Calculated properties

Crystal & Symmetry & Method & Atomic volume [A^3/atom] \\
\hline
Ca2 H4 Pt1 & No. 59 & r2SCAN & 13.5 \\
CaPtWO6 & P312 & PET-OMAD-S (machine-learned potential) & 12.9 \\